DFT results

crystal & symmetry & theory & C$_v$(50 K) [J/(mol K)] & C$_v$(100 K) [J/(mol K)] & C$_v$(200 K) [J/(mol K)] & C$_v$(298 K) [J/(mol K)] & C$_v$(600 K) [J/(mol K)] & C$_v$(1000 K) [J/(mol K)] \\
\hline
Ba$_3$TiSn$_2$O$_9$ & #164 & r²SCAN & 54 & 146 & 256 & 308 & 354 & 366 \\
columbite-type manganese tantalate (MnTa2O6) & - & r²SCAN+U & 25.2 & 71.1 & 135.0 & 169.2 & 207.0 & 217.8 \\
Al$_3$AsSe$_3$ & #8 & r²SCAN+rVV10 & 46.2 & 90.3 & 137.9 & 155.4 & 169.4 & 172.9 \\
InGaAs2 & I-42d & r²SCAN+rVV10 & 32.0 & 63.2 & 87.2 & 93.6 & 98.4 & 99.2 \\